Simulation summary

## Ba3Cu2 (#164)
r2SCAN results
real relative permittivity (n² − k²) at 633 nm: -2.7
imaginary part of the relative permittivity at 633 nm: 5.3

## MgZn3W4O16 (P2)
r2SCAN results
energy above the hull (EAH): 0.0 meV/atom
atomisation energy per atom: 5.75 eV/atom
theoretical density: 7.66 g/cm^3
formation energy per atom including spin-orbit coupling: -2.260 eV/atom
E_coh (SOC): 5.68 eV/atom

## Pd2MgCu3 (P4/mmm), on the lattice of Pd2AgCu3
r2SCAN results
lowest optical-branch frequency at the BZ center (negative for an imaginary mode): 100.2 cm-1

## L12 ScPt3, (1 1 0) slab, terminated by half a plane of Pt, with ScPt beneath
r2SCAN results
isotropic surface stress f (tensile positive): 1.5 N/m

## amorphous hafnium titanium silicon oxide (Ti/(Hf+Ti+Si) = 0.12, Si/(Hf+Ti+Si) = 0.11)
r2SCAN with HSE06's shift results
remark: a learned potential made the glass
calculated optical band gap (Tauc): 4.463 eV
refractive index (633 nm): 2.057

## CdSb2S3Br2 (C2/m)
r2SCAN+rVV10 results
calculated lowest direct bandgap including spin-orbit interaction: 1.72 eV

## Ti3Ru2Ag (#123)
r2SCAN results
Vzz(Ru): 0.74 ×10²¹ V/m²
asymmetry parameter of the electric field gradient at Ru: 0.00
modulus of the ruthenium nuclear quadrupole coupling e²Qq/h: 8.28 MHz
highest NQR transition frequency for Ru: 2.48 MHz
Vzz(Ag): 0.61 ×10²¹ V/m²
asymmetry parameter of the electric field gradient at Ag: 0.00

## Ni3Ge (#194), (10-12) slab, NSP calculation
r2SCAN results
surface formation energy: 2.06 J/m2

## HfTiZrSn (#99)
PET-OMat-S (machine-learned potential) results
lowest optical-branch frequency at the BZ center (negative for an imaginary mode): 119.9 cm-1

## NbMo4 (#166), (11-26) slab
r2SCAN results
surface formation energy: 3.31 J/m2

## crystalline TiAlN2 on a HfO2 substrate, with 7 O/nm² at the interface
r2SCAN with HSE06 band edges results
remark: a learned potential made the glass; doubtful
Schottky barrier Φp: 1.861 eV

## Lu(BH4)3 (Fm-3c)
r2SCAN results
VB1–VB2 splitting: 0.00 eV

## Ag3Zn3Al (#176)
r2SCAN results
absorption cross section per unit volume of a small sphere in water from 400 to 700 nm: 13 μm²/μm³
absorption cross section per unit volume of a small sphere in water from 700 to 1350 nm: 3.6 μm²/μm³

## RbCd3Cl7 (C2/m)
r2SCAN+rVV10 results
mh* (∥ b): 1.1 mₑ
m* of holes at 20° from the a-axis: 2.3 mₑ
hole effective mass at 20° from the c* axis: 8.8 mₑ

## Mg2Pd2Al (#71)
MACE-MPA-0 (machine-learned potential) results
average volume per atom: 17.7 Å³/atom

## Mg2PtCu (#123)
r2SCAN results
modulus of the copper nuclear quadrupole coupling e²Qq/h: 5.34 MHz
highest NQR transition frequency for Cu: 2.67 MHz